Computed values

We ran r2SCAN+rVV10 on KIn4 (I4/mmm) and found that its net magnetic moment is 0.00 μB per formula unit. We ran r2SCAN on MgZnO2 (P3m1) and found that its magnetic moment is 0.00 μB/formula unit. We ran HSEsol on NaMgZnBeScSe5 (Pm) and found that its total spin moment per formula unit is 0.00 μB. We ran PBEsol on Ba2ZnHfGeO3 (P4/nmm) and found that its magnetic moment is 0.00 μB per formula unit. When double perovskite Sr2CrSbO6 (C2/m) is calculated with r2SCAN (remark: other calculations of this phase find no net moment), the magnetic moment per formula unit is 3.0 μB. When Ti3N2 (R-3c) is calculated with r2SCAN, the magnetic moment per formula unit is 0.00 μB. We ran r2SCAN+rVV10 on Na2Ca2N (R-3m) and found that its total magnetic moment is 0.00 μB/formula unit. When Mn4Fe5Co (P4/nmm) is calculated with r2SCAN, the total magnetic moment is 15.42 μB per formula unit. When Tl2La4O4Te3 (I4/mmm) is calculated with r2SCAN, the total magnetic moment per formula unit is 0.00 μB. When CdCo2F6 (P-31m) is calculated with BLYP (remark: other calculations of this phase find no net moment), the magnetic moment is 6.00 μB per formula unit. We ran r2SCAN+U on Na2Mn3Cl8 (R-3m) and found that its magnetic moment is 0.00 μB/formula unit. We ran r2SCAN on La2CuAs2 (P63/mmc) and found that its total magnetic moment per formula unit is 0.00 μB. When Sc3CoAg2 (Cmmm) is calculated with r2SCAN, the magnetic moment per formula unit is 0.00 μB. When CoNiPt (Imm2) is calculated with r2SCAN, the net magnetic moment is 3.10 μB per formula unit. We ran r2SCAN+rVV10 on CrP2 (C2/m) and found that its net moment is 0.00 μB/formula unit. When Nb4Ni7Al4 (P-43m) is calculated with r2SCAN, the magnetic moment is 0.00 μB/formula unit. When Ce2Cu2AlGa5 (Amm2) is calculated with PBEsol (remark: another spin order may be lower), the magnetic moment is 0.76 μB/formula unit. When Cr23C6-type Mo2Co21B6 is calculated with PBE, the net magnetic moment is 18.50 μB/formula unit. When MnPt5Ni6 (Cmmm) is calculated with PBEsol, the magnetic moment is 7.44 μB per formula unit. When SrAlSnN3 (Pmc21) is calculated with HSE06, the total magnetic moment per formula unit is 0.00 μB. When MnSi2 (P4/mmm) is calculated with SCAN (remark: other calculations of this phase find no net moment), the magnetic moment per formula unit is 0.8 μB. We ran r2SCAN+rVV10 on ZnAl2Te4 (I-4) and found that its net magnetic moment is 0.00 μB per formula unit. When Li3NpS4 (Fmmm) is calculated with r2SCAN (remark: another spin order may be lower), the magnetic moment is 2.0 μB per formula unit. When Sr5Ti4TaN10 (P4/n) is calculated with r2SCAN, the magnetic moment is 0.00 μB per formula unit. We ran optB88-vdW+SOC on Zr2ScIr6Co3 (C2/m) (remark: another spin order may be lower) and found that its total spin moment per formula unit is 1.32 μB. We ran r2SCAN+rVV10 on Rb3Bi2USe6 (C2/m) and found that its total magnetic moment per formula unit is 0.00 μB. We ran HSE06 on NiO(OH) (Cmc21) and found that its net moment per formula unit is 0.00 μB. When NbSe5 (Cmcm) is calculated with rev-vdW-DF2, the total spin moment is 0.00 μB per formula unit. When Nd2Ni2Sn (Immm) is calculated with r2SCAN (remark: 4f moments left out), the total magnetic moment per formula unit is 0.00 μB. We ran LDA on CePt2Zn3 (P6/mmm) (remark: another spin order may be lower) and found that its magnetic moment is 0.56 μB per formula unit. We ran r2SCAN on V5O4S (P63/mmc) and found that its total spin moment per formula unit is 0.00 μB. We ran r2SCAN on Li3Hg (I4132) and found that its total magnetic moment is 0.00 μB per formula unit.